Simulation summary

r2SCAN+rVV10 run on wurtzite aluminium antimonide finished: cell volume V (Z = 2) = 116.7 Å³
LDA run on C40 TiSi2 (space group P6222) finished: cell volume V = 121.7 Å³, number of atoms in the cell = 9, volume per atom = 13.53 Å³